Q: What does r2SCAN with HSE06 band edges give for Ni on Mg's site in MgZn3S4 [P-43m]?
A: The ZPL position for hole capture by a center of charge -1 is 2.56 eV, the d_FC (hole capture, initial charge state -1) is 0.29 eV, the mean phonon energy ħω for hole capture at q = -1 is 27 meV, the S (Huang–Rhys, lower bound) for h⁺ capture at q = -1 is 11.0, the classical barrier ΔE_b for non-radiative hole capture in the -1 charge state is 4.39 eV and the peak emission energy E_em for hole capture at charge -1 (if radiative) is 2.27 eV.

Q: What does r2SCAN with HSE06 band edges give for Zr on La's site in La3ZnAlS7 [P63] (remark: further charges may be stable)?
A: The ZPL position for hole capture by a center of charge 0 is 2.30 eV, the d_FC (hole capture, initial charge state 0) is 0.39 eV, the mean phonon energy ħω for hole capture at q = 0 is 32 meV, the S (Huang–Rhys, lower bound) for h⁺ capture at q = 0 is 12.2, the classical barrier ΔE_b for non-radiative hole capture in the 0 charge state is 2.31 eV and the peak emission energy E_em for hole capture at charge 0 (if radiative) is 1.90 eV.

Q: What does r2SCAN with HSE06 band edges give for H on N's site in Si2ON2 [Cmc21] (remark: further charges may be stable)?
A: The zero-phonon line for electron capture in charge state +2 is 4.18 eV, the relaxation energy E_rel (electron capture, initial charge +2) is 1.58 eV, the average phonon energy ⟨ħω⟩ for electron trapping at a defect of charge +2 is 68 meV, the S (Huang–Rhys, lower bound) for e⁻ capture at q = +2 is 23.0, the classical barrier for electron capture by multiphonon emission at a center of charge +2 is 1.07 eV and the free-to-bound emission peak (radiative electron capture, initial q = +2) is 2.60 eV.

Task: estimate the DD-RSH-CAM result for Pt_i in zinc-blende InP (remark: further charges may be stable).
Answer: zero-phonon line for electron capture in charge state +1 0.97 eV, relaxation energy E_rel (electron capture, initial charge +1) 0.19 eV, average phonon energy ⟨ħω⟩ for electron trapping at a defect of charge +1 26 meV, S (Huang–Rhys, lower bound) for e⁻ capture at q = +1 7.4, classical barrier for electron capture by multiphonon emission at a center of charge +1 0.77 eV and free-to-bound emission peak (radiative electron capture, initial q = +1) 0.77 eV

Task: estimate the r2SCAN with HSE06 band edges result for Sc_Si in pyrochlore Sc2Si2O7 [#227] (remark: further charges may be stable).
Answer: zero-phonon line for electron capture in charge state 0 4.47 eV, relaxation energy E_rel (electron capture, initial charge 0) 1.35 eV, average phonon energy ⟨ħω⟩ for electron trapping at a defect of charge 0 76 meV, S (Huang–Rhys, lower bound) for e⁻ capture at q = 0 17.8, classical barrier for electron capture by multiphonon emission at a center of charge 0 1.80 eV and free-to-bound emission peak (radiative electron capture, initial q = 0) 3.12 eV

Task: estimate the r2SCAN with HSE06 band edges result for Sc_i in Sc11Nb3O24 [#1] (remark: further charges may be stable).
Answer: ZPL position for hole capture by a center of charge +2 3.68 eV, d_FC (hole capture, initial charge state +2) 0.78 eV, mean phonon energy ħω for hole capture at q = +2 77 meV, S (Huang–Rhys, lower bound) for h⁺ capture at q = +2 10.2 and peak emission energy E_em for hole capture at charge +2 (if radiative) 2.90 eV

Task: estimate the r2SCAN with HSE06 band edges result for O_i in Y2Mo3O12 [#32].
Answer: ZPL position for hole capture by a center of charge -2 2.86 eV

Q: What does r2SCAN with HSE06 band edges give for F_O in brannerite CdV2O6 (4i Wyckoff site with reduced coordinates (0.33, 0, 0.87)) (remark: further charges may be stable)?
A: The ZPL position for hole capture by a center of charge 0 is 2.36 eV, the d_FC (hole capture, initial charge state 0) is 0.45 eV, the mean phonon energy ħω for hole capture at q = 0 is 91 meV, the S (Huang–Rhys, lower bound) for h⁺ capture at q = 0 is 4.9, the classical barrier ΔE_b for non-radiative hole capture in the 0 charge state is 2.04 eV and the peak emission energy E_em for hole capture at charge 0 (if radiative) is 1.91 eV.

Task: estimate the r2SCAN with HSE06 band edges result for Vac_Ga in hexagonal GaN.
Answer: zero-phonon line for electron capture in charge state 0 1.67 eV, relaxation energy E_rel (electron capture, initial charge 0) 0.37 eV, average phonon energy ⟨ħω⟩ for electron trapping at a defect of charge 0 51 meV, S (Huang–Rhys, lower bound) for e⁻ capture at q = 0 7.3, classical barrier for electron capture by multiphonon emission at a center of charge 0 1.12 eV and free-to-bound emission peak (radiative electron capture, initial q = 0) 1.29 eV

Task: estimate the r2SCAN with HSE06 band edges result for Nb_Hf in KHfS2F [#11].
Answer: ZPL position for hole capture by a center of charge 0 1.63 eV, d_FC (hole capture, initial charge state 0) 0.64 eV, mean phonon energy ħω for hole capture at q = 0 34 meV, S (Huang–Rhys, lower bound) for h⁺ capture at q = 0 18.6, classical barrier ΔE_b for non-radiative hole capture in the 0 charge state 0.39 eV and peak emission energy E_em for hole capture at charge 0 (if radiative) 0.99 eV

Q: What does r2SCAN with HSE06 band edges give for As_Ge in Sr2GeO4 [#14]?
A: The ZPL position for hole capture by a center of charge -1 is 3.59 eV, the d_FC (hole capture, initial charge state -1) is 2.01 eV, the mean phonon energy ħω for hole capture at q = -1 is 38 meV, the S (Huang–Rhys, lower bound) for h⁺ capture at q = -1 is 52.3 and the peak emission energy E_em for hole capture at charge -1 (if radiative) is 1.58 eV.

Task: estimate the r2SCAN with HSE06 band edges result for N_O in BaTiO3 [#20] (on the 8c site with fractional coordinates (0.25, 0.08, 0.08)) (remark: further charges may be stable).
Answer: zero-phonon line for electron capture in charge state 0 2.19 eV

Task: estimate the r2SCAN with HSE06 band edges result for N_O in ZnSeO3 [#62] (8d site (0.19, 0.08, 0.37)).
Answer: zero-phonon line for electron capture in charge state 0 3.46 eV, relaxation energy E_rel (electron capture, initial charge 0) 1.07 eV, average phonon energy ⟨ħω⟩ for electron trapping at a defect of charge 0 54 meV, S (Huang–Rhys, lower bound) for e⁻ capture at q = 0 19.9, classical barrier for electron capture by multiphonon emission at a center of charge 0 1.32 eV and free-to-bound emission peak (radiative electron capture, initial q = 0) 2.38 eV

Q: What does r2SCAN with HSE06 band edges give for Vac_La in La2NBr2F [#72] (remark: further charges may be stable)?
A: The zero-phonon line for electron capture in charge state +2 is 1.92 eV, the relaxation energy E_rel (electron capture, initial charge +2) is 0.95 eV, the average phonon energy ⟨ħω⟩ for electron trapping at a defect of charge +2 is 92 meV, the classical barrier for electron capture by multiphonon emission at a center of charge +2 is 0.25 eV, the free-to-bound emission peak (radiative electron capture, initial q = +2) is 0.97 eV and the spectral width of the emission at T = 300 K (e⁻ capture, initial q = +2) is 0.72 eV.

Q: What does r2SCAN+rVV10 with HSE06 band edges give for N_S in CsPrS2 [#166] (remark: further charges may be stable)?
A: The zero-phonon line for electron capture in charge state 0 is 2.02 eV.

Task: estimate the DD-RSH-CAM result for Li_Mg in clinoenstatite (MgSiO3) (on the 4e position, fractional coordinates 0.24, 0.01, 0.46) (remark: further charges may be stable).
Answer: zero-phonon line for electron capture in charge state 0 6.28 eV, relaxation energy E_rel (electron capture, initial charge 0) 1.70 eV, average phonon energy ⟨ħω⟩ for electron trapping at a defect of charge 0 86 meV, S (Huang–Rhys, lower bound) for e⁻ capture at q = 0 19.7, classical barrier for electron capture by multiphonon emission at a center of charge 0 3.09 eV and free-to-bound emission peak (radiative electron capture, initial q = 0) 4.58 eV

Q: What does DD-RSH-CAM give for Zn_i in 6H-ZnS (remark: further charges may be stable)?
A: The ZPL position for hole capture by a center of charge +1 is 2.80 eV, the d_FC (hole capture, initial charge state +1) is 0.78 eV, the peak emission energy E_em for hole capture at charge +1 (if radiative) is 2.03 eV and the emission bandwidth at 300 K for hole capture by a center of charge +1 is 0.49 eV.

Task: estimate the r2SCAN with HSE06 band edges result for Cr_Sb in K2AgSb3O9 [#201].
Answer: ZPL position for hole capture by a center of charge -1 1.62 eV, d_FC (hole capture, initial charge state -1) 0.50 eV and peak emission energy E_em for hole capture at charge -1 (if radiative) 1.12 eV

Task: estimate the r2SCAN with HSE06 band edges result for Vac_Al in ordered Ga0.2Al0.8P [#44] (Wyckoff 4d, x = 0, y = 0.4, z = 0) (remark: further charges may be stable).
Answer: zero-phonon line for electron capture in charge state +3 1.37 eV, relaxation energy E_rel (electron capture, initial charge +3) 0.34 eV, average phonon energy ⟨ħω⟩ for electron trapping at a defect of charge +3 17 meV and free-to-bound emission peak (radiative electron capture, initial q = +3) 1.03 eV

Task: estimate the r2SCAN+rVV10 with HSE06 band edges result for Vac_N in C9H10N4S2 [#2] (2i Wyckoff site with reduced coordinates (0.39, 0.29, 0.87)).
Answer: zero-phonon line for electron capture in charge state 0 2.88 eV and relaxation energy E_rel (electron capture, initial charge 0) 2.31 eV

Task: estimate the r2SCAN with HSE06 band edges result for Mg on Sc's site in Sm2CoScO6 [P21/c] (remark: further charges may be stable).
Answer: zero-phonon line for electron capture in charge state 0 3.65 eV, relaxation energy E_rel (electron capture, initial charge 0) 0.60 eV, average phonon energy ⟨ħω⟩ for electron trapping at a defect of charge 0 74 meV, S (Huang–Rhys, lower bound) for e⁻ capture at q = 0 8.0, classical barrier for electron capture by multiphonon emission at a center of charge 0 3.90 eV and free-to-bound emission peak (radiative electron capture, initial q = 0) 3.05 eV

Q: What does r2SCAN+rVV10 with HSE06 band edges give for Vac_P in Ba2P2S6 [#14]?
A: The zero-phonon line for electron capture in charge state 0 is 2.32 eV, the relaxation energy E_rel (electron capture, initial charge 0) is 0.87 eV, the average phonon energy ⟨ħω⟩ for electron trapping at a defect of charge 0 is 28 meV, the S (Huang–Rhys, lower bound) for e⁻ capture at q = 0 is 31.6, the classical barrier for electron capture by multiphonon emission at a center of charge 0 is 0.61 eV and the free-to-bound emission peak (radiative electron capture, initial q = 0) is 1.45 eV.

Q: What does r2SCAN with HSE06 band edges give for Vac_Ga in Sc3GaO6 [#148] (3b position, fractional coordinates 0, 0, 0.5)?
A: The zero-phonon line for electron capture in charge state -2 is 4.38 eV, the relaxation energy E_rel (electron capture, initial charge -2) is 1.02 eV, the average phonon energy ⟨ħω⟩ for electron trapping at a defect of charge -2 is 60 meV, the S (Huang–Rhys, lower bound) for e⁻ capture at q = -2 is 16.9, the classical barrier for electron capture by multiphonon emission at a center of charge -2 is 2.76 eV and the free-to-bound emission peak (radiative electron capture, initial q = -2) is 3.36 eV.

Task: estimate the r2SCAN with HSE06 band edges result for In_C in cubic diamond (C).
Answer: zero-phonon line for electron capture in charge state 0 3.46 eV and average phonon energy ⟨ħω⟩ for electron trapping at a defect of charge 0 137 meV

Q: What does r2SCAN with HSE06 band edges give for Li_Sr in tetragonal SrHfO3 (remark: The perfect crystal gains by a distortion that a defect or a carrier set off in another calculation, so it is probably unstable at 0 K, and these numbers are for the undistorted form)?
A: The zero-phonon line for electron capture in charge state 0 is 4.77 eV, the relaxation energy E_rel (electron capture, initial charge 0) is 1.11 eV, the average phonon energy ⟨ħω⟩ for electron trapping at a defect of charge 0 is 53 meV, the S (Huang–Rhys, lower bound) for e⁻ capture at q = 0 is 21.0, the classical barrier for electron capture by multiphonon emission at a center of charge 0 is 3.01 eV and the free-to-bound emission peak (radiative electron capture, initial q = 0) is 3.66 eV.

Q: What does r2SCAN+rVV10 with HSE06 band edges give for Vac_S in Ag2Al2Te3S [#5]?
A: The ZPL position for hole capture by a center of charge -1 is 1.62 eV, the d_FC (hole capture, initial charge state -1) is 0.21 eV, the mean phonon energy ħω for hole capture at q = -1 is 19 meV, the S (Huang–Rhys, lower bound) for h⁺ capture at q = -1 is 11.2, the classical barrier ΔE_b for non-radiative hole capture in the -1 charge state is 2.36 eV and the peak emission energy E_em for hole capture at charge -1 (if radiative) is 1.41 eV.

Q: What does r2SCAN+rVV10 with HSE06 band edges give for Te_Mo in CdMoTeO6 [#113]?
A: The ZPL position for hole capture by a center of charge -2 is 2.20 eV, the d_FC (hole capture, initial charge state -2) is 0.56 eV, the mean phonon energy ħω for hole capture at q = -2 is 45 meV, the S (Huang–Rhys, lower bound) for h⁺ capture at q = -2 is 12.6, the classical barrier ΔE_b for non-radiative hole capture in the -2 charge state is 1.19 eV and the peak emission energy E_em for hole capture at charge -2 (if radiative) is 1.64 eV.

Q: What does r2SCAN+rVV10 with HSE06 band edges give for Vac_Ba in Ba3Sb2S7 [#15] (8f (0.13, 0.26, 0.44)) (remark: further charges may be stable)?
A: The zero-phonon line for electron capture in charge state 0 is 1.52 eV and the relaxation energy E_rel (electron capture, initial charge 0) is 1.40 eV.

Task: estimate the r2SCAN with HSE06 band edges result for Mn_Ga in wurtz-stannite AgCd2GaS4.
Answer: zero-phonon line for electron capture in charge state 0 1.15 eV, relaxation energy E_rel (electron capture, initial charge 0) 0.28 eV, average phonon energy ⟨ħω⟩ for electron trapping at a defect of charge 0 35 meV and free-to-bound emission peak (radiative electron capture, initial q = 0) 0.87 eV

Q: What does r2SCAN with HSE06 band edges give for Sb_Al in BaAl2Sb2O7 [#155] (remark: further charges may be stable)?
A: The zero-phonon line for electron capture in charge state +1 is 2.94 eV, the relaxation energy E_rel (electron capture, initial charge +1) is 1.12 eV, the average phonon energy ⟨ħω⟩ for electron trapping at a defect of charge +1 is 63 meV, the S (Huang–Rhys, lower bound) for e⁻ capture at q = +1 is 17.9, the classical barrier for electron capture by multiphonon emission at a center of charge +1 is 0.73 eV and the free-to-bound emission peak (radiative electron capture, initial q = +1) is 1.82 eV.

Task: estimate the DFT-HSE06 result for Sn on C's site in 3C-SiC [F-43m].
Answer: zero-phonon line for electron capture in charge state +1 1.27 eV, relaxation energy E_rel (electron capture, initial charge +1) 0.43 eV, average phonon energy ⟨ħω⟩ for electron trapping at a defect of charge +1 79 meV, S (Huang–Rhys, lower bound) for e⁻ capture at q = +1 5.4, classical barrier for electron capture by multiphonon emission at a center of charge +1 0.42 eV and free-to-bound emission peak (radiative electron capture, initial q = +1) 0.84 eV

Task: estimate the r2SCAN+rVV10 with HSE06 band edges result for Si_Al in Ag2Al2Te3Se [#5] (remark: further charges may be stable).
Answer: ZPL position for hole capture by a center of charge -1 1.46 eV, d_FC (hole capture, initial charge state -1) 0.67 eV, peak emission energy E_em for hole capture at charge -1 (if radiative) 0.80 eV and emission bandwidth at 300 K for hole capture by a center of charge -1 0.44 eV